DFT results

InAl3PSb3 (space group Pmm2, orthorhombic) was studied in GGA-PBEsol, where its lowest ω_opt(Γ) (< 0 if imaginary) equals 38.49 cm⁻¹.

Ba2CeThP4 (space group P2/m) was studied in r2SCAN+rVV10, where its Ba 5p electron count per atom (filled states) equals 6.0, its mean energy of the filled barium 5p states measured from the valence band edge equals -12.54 eV, its Ce 5d electron count per atom (filled states) equals 2.2, its Ce 4f electron count per atom (filled states) equals 1.0, its mean energy of the filled cerium 4f states measured from the valence band edge equals -0.48 eV and its Th 6d electron count per atom (filled states) equals 2.5.

Within HSE, ZnNpF6 (zinc neptunium fluoride) (space group Fm-3m, cubic) is found to have a theoretical direct band gap of 4.24 eV.

the tin selenide (010) [Cmcm]/indium nitride (11-20) interface was studied in r2SCAN+rVV10, where its interfacial work of separation equals 1.26 J/m2, its shortest nearest-neighbour distance across the interface equals 2.28 Å and its interface dipole (ID) equals -0.40 eV.

Within GGA-PBEsol, Pd2CuSn4 (space group R-3m) (-1.6% biaxial strain in the (10-10) plane) is found to have a lowest ω_opt(Γ) (< 0 if imaginary) of 52.45 cm⁻¹.

Within r2SCAN+rVV10, HgZnSeS (space group R3m, rhombohedral) (T/K = 300) is found to have a 3rd-order/2nd-order force ratio in percent for thermal displacements with classical statistics of 24, a percentage share of four-phonon interactions in the scattering of heat-conducting phonons of 36 and a 100 × κ_C/(κ_P + κ_C) of 5.

Within OFR2, Ta4NbC4 (tantalum niobium carbide) (space group I4/m, tetragonal) (remark: doubtful: it includes the strain energy of another functional's geometry) is found to have a formation energy from the elements of -0.72 eV/atom.

Within r²SCAN, Zr2TcPd intermetallic (space group Fm-3m, cubic) is found to have an ε_2 at 3 eV excluding the intraband (Drude) term of 16 and an ε_2 at 5 eV excluding the intraband (Drude) term of 9.2.

Within r²SCAN, chromium/SiGe(001) is found to have an interface energy per unit area of 1.05 J/m2.

Within r²SCAN, the (100) surface plane of GdMoO4Cl (space group C2/m, monoclinic) (outermost layer O, subsurface Cl and Mo) is found to have a magnetic moment within the atomic spheres of the uppermost Gd atoms of 6.88 Bohr magnetons.

Within r2SCAN+rVV10, C10H8IN3NiO (space group C2/m, monoclinic) is found to have a formation energy from the elements of -0.04 eV/atom.

Within HSE, RuPd4NiSi3 (ruthenium palladium nickel silicide) (space group Amm2, orthorhombic) is found to have a volume of 13.4 Å3/atom.

The (100) surface of Pd7Se2 (space group P21/c) (ending in Pd over Pd and, on the other side, ending in Pd over Se) was studied in r²SCAN, where its mean surface energy γ equals 1.02 J/m2 and its directionally averaged mean tensile surface stress f equals 1.3 N/m.

Within optB88-vdW, an Al atom occupying a Rh lattice site (Al_{Rh}) in L12 TaRh3 (16.7% Al doping) is found to have an electronic density of states near the Fermi level (within about 0.4 eV) of 0.573 states/eV per atom.

Within GGA-PBEsol, Ag3NbSeTe3 (space group R3m, rhombohedral) (in the K3NbSeTe3 lattice) (remark: doubtful) is found to have a mean clamped-ion dielectric constant of 8.161 and a n_avg (long-wavelength limit, mean over directions) of 2.857.

gamma-InSe was studied in r2SCAN+D3(BJ), where its lowest ω_opt(Γ) (< 0 if imaginary) equals 40.49 cm⁻¹, its Tr(κ_L)/3 at 300 K equals 8.778 W m-1 K-1, its lattice thermal conductivity perpendicular to the c axis at 300 K equals 12.36 W m-1 K-1, its c-axis lattice thermal conductivity at 300 K equals 1.607 W m-1 K-1 and its average lattice thermal conductivity of the isotopically pure crystal at 300 K equals 8.960 W m-1 K-1. As measured, it has a thermal conductivity of 1.74 W/(m K) (γ, along c) and a thermal conductivity of 10.42 W/(m K) (γ, in the basal plane).